When Ga2B2P3Sb (space group R3m) is calculated with r²SCAN, the cell volume V (hexagonal axes, 24 atoms) is 421.3 Å³.
When VCd2Li3O6 (space group C2/m) is calculated with PBE+U, the unit cell volume (24 atoms) is 265.7 Å³.